DFT results

1. CrNb2Se4 (space group C2/m): r2SCAN+rVV10 volume of the unit cell (14 atoms) 274.4 Å³
2. Mg3Cu2Se5 (space group R-3m): MACE-MPA-0 (machine-learned potential) unit cell volume (hexagonal axes) 585.7 Å³, number of formula units Z 3
3. SrZnPdGe2 (space group I-4m2): PET-MAD-S 1.6 (machine-learned potential) cell volume 196.6 Å³, number of atoms in the cell 10, volume per atom 19.66 Å³
4. B19 TiPt: DFT-LDA unit cell volume (Z = 2) 59.23 Å³
5. LiCuSe (space group P4/nmm): r2SCAN meta-GGA cell volume V (6 atoms) 94.74 Å³
6. InAu3O2 (space group R-3m): SevenNet-0 (machine-learned potential) (remark: doubtful: it relaxed to a cell whose proportions differ from the given one's by over 8%) volume of the unit cell (hexagonal axes) 372.9 Å³, number of atoms in the cell 18
7. KCaInSb2 (space group I-4m2): r2SCAN+rVV10 cell volume (10 atoms) 344.6 Å³
8. WTiSiGe (space group Pmm2): r2SCAN meta-GGA unit cell volume (Z = 2) 121.6 Å³, volume per atom 15.20 Å³
9. Sr2GaAl2Ge (space group Pmm2): PET-OMat-S (machine-learned potential) volume of the conventional unit cell 158.8 Å³, number of formula units Z 1
10. Mg2PtCu3 (space group R-3m): DFT (PBEsol) volume of the conventional unit cell (hexagonal axes, 18 atoms) 261.4 Å³
11. CuTa2S4 (space group Pmc21): r2SCAN meta-GGA unit cell volume 253.8 Å³, number of atoms in the cell 14, volume per atom 18.13 Å³
12. Mo2SeTe3 (space group P3m1): rev-vdW-DF2 unit cell volume 150.0 Å³, number of atoms in the cell 6